DFT results

compound; space group; theory; clamped-ion dielectric permittivity ε(∞); refractive index; birefringence Δn; sub-bandgap reflectance; α_el [Å³ per formula unit]
orthorhombic Al4As2O9; Pbam; HSE06; 3.28; 1.81; 0.038; 0.083; 17.4
Cd2Zn2TeSe3; C2; HSE06; 6.42; 2.53; 0.026; 0.188; 32.7